Simulation summary

| Compound | Symmetry | Functional | Result |
|---|---|---|---|
| delafossite YbAgO2 | - | r2SCAN | u_rms of Ag along c at 298 K 0.072 Å; r.m.s. amplitude of thermal vibration of Ag transverse to the c-axis at T = 298 K 0.153 Å; u_rms of Yb along c at 298 K 0.092 Å; r.m.s. amplitude of thermal vibration of Yb transverse to the c-axis at T = 298 K 0.063 Å; u_rms of O along c at 298 K 0.077 Å; r.m.s. amplitude of thermal vibration of O transverse to the c-axis at T = 298 K 0.082 Å |
| CaTi2O4 | Cmcm | r2SCAN+U | √⟨u_a²⟩ of Ca at 298 K 0.061 Å; root-mean-square displacement of calcium atoms along b at 298 K 0.073 Å; u_rms of Ca along c at 298 K 0.079 Å; √⟨u_a²⟩ of Ti at 298 K 0.062 Å; root-mean-square displacement of titanium atoms along b at 298 K 0.059 Å; u_rms of Ti along c at 298 K 0.061 Å |
| KEuMo2O8 | P-1, triclinic | r2SCAN | √⟨u_a²⟩ of Mo at 298 K 0.083 Å; root-mean-square displacement of molybdenum atoms along b at 298 K 0.094 Å; u_rms of Mo along c at 298 K 0.090 Å; √⟨u_a²⟩ of O at 298 K 0.110 Å; root-mean-square displacement of oxygen atoms along b at 298 K 0.114 Å; u_rms of O along c at 298 K 0.115 Å |
| Mg14MnVO16 | P4/mmm | r2SCAN+U | u_rms of Mg along c at 298 K 0.064 Å; r.m.s. amplitude of thermal vibration of Mg transverse to the c-axis at T = 298 K 0.064 Å; u_rms of Mn along c at 298 K 0.059 Å; r.m.s. amplitude of thermal vibration of Mn transverse to the c-axis at T = 298 K 0.064 Å; u_rms of V along c at 298 K 0.052 Å; r.m.s. amplitude of thermal vibration of V transverse to the c-axis at T = 298 K 0.054 Å |
| Cs3Y2Br9 | R-3c | r2SCAN+rVV10 | u_rms of Cs along c at 298 K 0.190 Å; r.m.s. amplitude of thermal vibration of Cs transverse to the c-axis at T = 298 K 0.183 Å; u_rms of Y along c at 298 K 0.146 Å; r.m.s. amplitude of thermal vibration of Y transverse to the c-axis at T = 298 K 0.132 Å; u_rms of Br along c at 298 K 0.177 Å; r.m.s. amplitude of thermal vibration of Br transverse to the c-axis at T = 298 K 0.171 Å |
| Bi5Fe2O12 | C2/m, monoclinic | r2SCAN+U | √⟨u_a²⟩ of Bi at 298 K 0.087 Å; root-mean-square displacement of bismuth atoms along b at 298 K 0.084 Å; u_rms of Bi along c at 298 K 0.077 Å; √⟨u_a²⟩ of Fe at 298 K 0.072 Å; root-mean-square displacement of iron atoms along b at 298 K 0.072 Å; u_rms of Fe along c at 298 K 0.083 Å |
| Ba3Zn2P4 | C2/m, monoclinic | r2SCAN+rVV10 | √⟨u_a²⟩ of Ba at 298 K 0.098 Å; root-mean-square displacement of barium atoms along b at 298 K 0.099 Å; u_rms of Ba along c at 298 K 0.102 Å; √⟨u_a²⟩ of Zn at 298 K 0.098 Å; root-mean-square displacement of zinc atoms along b at 298 K 0.104 Å; u_rms of Zn along c at 298 K 0.103 Å |
| Cs2Li14Pb3O14 | Immm, orthorhombic | r2SCAN | √⟨u_a²⟩ of Pb at 298 K 0.063 Å; root-mean-square displacement of lead atoms along b at 298 K 0.069 Å; u_rms of Pb along c at 298 K 0.063 Å; √⟨u_a²⟩ of O at 298 K 0.081 Å; root-mean-square displacement of oxygen atoms along b at 298 K 0.089 Å; u_rms of O along c at 298 K 0.089 Å |
| BaSrSi4 | Pnma, orthorhombic | r2SCAN | √⟨u_a²⟩ of Ba at 298 K 0.110 Å; root-mean-square displacement of barium atoms along b at 298 K 0.111 Å; u_rms of Ba along c at 298 K 0.106 Å; √⟨u_a²⟩ of Sr at 298 K 0.148 Å; root-mean-square displacement of strontium atoms along b at 298 K 0.115 Å; u_rms of Sr along c at 298 K 0.129 Å |
| BaCa2In6O12 | P-6, hexagonal | r2SCAN | u_rms of O along c at 298 K 0.074 Å; r.m.s. amplitude of thermal vibration of O transverse to the c-axis at T = 298 K 0.083 Å |
| β-Ag2HgI4 | - | r2SCAN+rVV10 | u_rms of Ag along c at 298 K 0.245 Å; r.m.s. amplitude of thermal vibration of Ag transverse to the c-axis at T = 298 K 0.236 Å; u_rms of Hg along c at 298 K 0.204 Å; r.m.s. amplitude of thermal vibration of Hg transverse to the c-axis at T = 298 K 0.214 Å; u_rms of I along c at 298 K 0.185 Å; r.m.s. amplitude of thermal vibration of I transverse to the c-axis at T = 298 K 0.191 Å |
| ZnFe(PO4)2 | P21/m, monoclinic | r2SCAN+U | √⟨u_a²⟩ of P at 298 K 0.082 Å; root-mean-square displacement of phosphorus atoms along b at 298 K 0.076 Å; u_rms of P along c at 298 K 0.072 Å; √⟨u_a²⟩ of O at 298 K 0.095 Å; root-mean-square displacement of oxygen atoms along b at 298 K 0.100 Å; u_rms of O along c at 298 K 0.094 Å |